r2SCAN+rVV10 gives hexagonal BaBr2 in P-62m a unit cell volume (9 atoms) of 300.6 Å³.

r2SCAN meta-GGA gives RaBe2P2 (radium beryllium phosphide) in I4/mmm a volume of the conventional unit cell of 189.2 Å³ and a number of formula units Z of 2.

DFT (PBEsol) gives TiFe3N in Pm-3m a cell volume (Z = 1) of 50.77 Å³ and a volume per atom of 10.15 Å³.

r2SCAN+D3(BJ) gives GaBNAs in Amm2 a unit cell volume (Z = 2) of 130.4 Å³.